DFT results

| crystal | symmetry | theory | result |
|---|---|---|---|
| Co3Fe | P-3m1 | PBE | volume of the unit cell 44.30 Å³; number of formula units Z 1 |
| CaMg2NSb | P4/mmm | r2SCAN+D3(BJ) | volume of the unit cell 91.48 Å³; number of atoms in the cell 5; volume per atom 18.30 Å³ |
| ZrTiSn2Se2 | P4mm | SOGGA | unit cell volume 121.9 Å³; number of formula units Z 1 |
| Bi2Sb2S2Te3Se | Cm | rVV10 | unit cell volume (20 atoms) 620.7 Å³ |
| ordered Al0.25In0.75Sb0.875As0.125 | Cm | PBEsol | cell volume (32 atoms) 1034 Å³; volume per atom 32.31 Å³ |
| SnGe4Se5 | Immm | r²SCAN | unit cell volume 464.5 Å³; number of formula units Z 2 |
| RhCu3 | I4/mmm | SevenNet-0 (machine-learned potential) | cell volume 100.8 Å³; number of formula units Z 2 |
| HfTaNb | Cm | PET-OMat-S (machine-learned potential) | cell volume V 116.9 Å³; number of atoms in the cell 6; volume per atom 19.49 Å³ |
| RnF3 | P21/c | r2SCAN+D3(BJ) | volume of the conventional unit cell 303.5 Å³; number of atoms in the cell 16 |
| Ag2Cu3Al3 | C2/m | EAM (force field) | volume of the unit cell (Z = 2) 246.7 Å³ |
| NbCuAl2 | P4/mmm | r²SCAN | unit cell volume (Z = 1) 59.04 Å³ |
| Hf2NbCr2N5 | R3m | LDA | volume of the unit cell (hexagonal axes, Z = 3) 292.9 Å³; volume per atom 9.765 Å³ |
| Mg2PdZn | Immm | r²SCAN | unit cell volume 130.7 Å³; number of formula units Z 2 |
| ZnAu2SnTe3S | Cc | r2SCAN+rVV10 | volume of the conventional unit cell 919.4 Å³; number of atoms in the cell 32 |
| Na2Se (sodium selenide) | Fdd2 | PET-OMat-S (machine-learned potential) | conventional cell volume (24 atoms) 621.9 Å³ |
| LiBaP | P-6m2 | PW91 | volume of the conventional unit cell (Z = 1) 76.17 Å³; volume per atom 25.39 Å³ |